Calculated properties

- CrNa<sub>4</sub>Sc<sub>3</sub>Te<sub>8</sub> (space group R-3m): r2SCAN+rVV10 unit-cell volume (hexagonal axes, 48 atoms) 1336 Å³
- SeTe<sub>3</sub>Zn<sub>4</sub> (space group I-42m): DFT-PBE cell volume V 458.1 Å³, number of formula units Z 2, volume per atom 28.63 Å³
- Hf<sub>2</sub>InN<sub>5</sub>Sc<sub>2</sub> (space group R-3m): DFT-PBE unit cell volume (hexagonal axes, Z = 3) 393.8 Å³, volume per atom 13.13 Å³
- In3BAs3Sb (space group Pm): DFT-PBEsol unit cell volume 204.3 Å³, number of formula units Z 1, volume per atom 25.54 Å³
- Nd2Sn2O7 (space group Fd-3m): DFT (r2SCAN) cell volume 1197 Å³, number of formula units Z 8
- Pt<sub>5</sub>Ta (space group P-62m): DFT-PBEsol unit cell volume (Z = 1) 91.78 Å³, volume per atom 15.30 Å³
- I<sub>2</sub>Sr (space group R-3m): HSE06+D3 cell volume V (hexagonal axes, Z = 6) 854.6 Å³
- Hf<sub>5</sub>Pb (space group Cmmm): DFT-PBEsol volume of the unit cell (12 atoms) 260.8 Å³